Computed values

crystal; symmetry; theory; remark; highest zone-center phonon frequency [cm-1]
sodium silver aluminum bromide NaAg₂AlBr₆; No. 225; PET-MAD-S 1.6 (machine-learned potential); without LO-TO splitting; 300